DFT results

formula  space group  system  functional  remark  result
Mg₃Ba  Cmcm, orthorhombic  -  DFT-r2SCAN  -  44 component of the elastic stiffness tensor in Voigt notation 5.0 GPa; 55 component of the elastic stiffness tensor in Voigt notation 20.5 GPa; 66 component of the elastic stiffness tensor in Voigt notation 9.1 GPa
Pd₇Sb₃  C2/m, monoclinic  -  DFT-r2SCAN  -  ⟨ε2^inter⟩ (800–2500 nm) 40
MoMg₃O₆  R-3, rhombohedral  -  DFT-HSE06  -  calculated energy band gap 3.82 eV
AuRhWV  Pmmm, orthorhombic  -  DFT-PBEsol  -  enthalpy of formation -0.04 eV atom⁻¹
MgBa₄Si₂N₆  Fddd, orthorhombic  C atom occupying a N lattice site (C_{N}), at (0.12, 0.51, 0.12), Wyckoff 16f, defect E_form minimized over allowed chemical potentials  r2SCAN with HSE06 band edges  -  formation energy with the Fermi level at midgap 1.96 eV
CaPdGa  Pnma  -  DFT-r2SCAN  -  44 component of the elastic stiffness tensor in Voigt notation 37.6 GPa; 55 component of the elastic stiffness tensor in Voigt notation 24.7 GPa; 66 component of the elastic stiffness tensor in Voigt notation 12.0 GPa
Nb₂BaO₄  Pbcm, orthorhombic  -  DFT-r2SCAN  -  convex hull distance ΔE_hull 44 meV/atom; atomisation energy per atom 6.60 eV atom⁻¹; volumetric mass density 6.42 g/cm^3
Al₃NiCuIrY₃  P-62m, hexagonal  -  DFT-HSE06  doubtful: it includes the strain energy of another functional's geometry  enthalpy of formation -0.72 eV atom⁻¹